Formula & Symmetry & Theory & Remark & Result \\
\hline
mercury(I) nitrate & P$\bar{1}$, No. 2 & r²SCAN+rVV10 & - & net moment 0.00 μB/formula unit \\
AlGa$_{3}$N$_{4}$ & Amm2, No. 38 & HSE06 & - & magnetic moment 0.00 μB per formula unit \\
LaBr3 & P63/mmc & r²SCAN+D4 & - & magnetic moment per formula unit 0.00 μB \\
CrMnAgCl$_{6}$ & P$\bar{3}$1c, No. 163 & r²SCAN+U & - & net magnetic moment 8.00 μB/formula unit \\
Pt$_{4}$FeNi$_{3}$ & P4/mmm, No. 123 & PBEsol+SOC & another spin order may be lower & total spin moment per formula unit 5.91 μB \\
CrVTe4 & P-6m2 & r²SCAN+rVV10 & - & net moment per formula unit 3.06 μB \\
SnNi$_{6}$Fe & P$\bar{6}$m2, No. 187 & r²SCAN & - & total magnetic moment per formula unit 6.09 μB \\
ZnGeFe$_{4}$O$_{8}$ & F$\bar{4}$3m, No. 216 & PBEsol & another spin order may be lower & net moment per formula unit 18.00 μB \\